Simulation summary

Calculations on Ga2GeO4 in Ama2 with r2SCAN yield a stiffness coefficient c11 of 106 GPa, a stiffness coefficient c12 of 28.2 GPa, a stiffness coefficient c13 of 39.2 GPa, a stiffness coefficient c22 of 62.2 GPa, a stiffness coefficient c23 of 23.5 GPa and a stiffness coefficient c33 of 154 GPa.
With r²SCAN+rVV10, we obtain for CsPdCl3 in Ibam, #72 a stiffness coefficient c44 of 1.9 GPa, a stiffness coefficient c55 of 4.0 GPa and a stiffness coefficient c66 of 16.7 GPa.
With r²SCAN+rVV10, we obtain for BaSrPdSi in R3m, #160 a stiffness coefficient c11 of 52.0 GPa, a stiffness coefficient c12 of 22.9 GPa, a stiffness coefficient c13 of 4.7 GPa, a stiffness coefficient c33 of 31.5 GPa, a stiffness coefficient c44 of 2.3 GPa and a stiffness coefficient c14 of 1.1 GPa.
With r2SCAN, we obtain for W5As4 in I4/m, #87 a stiffness coefficient c16 of 34.7 GPa.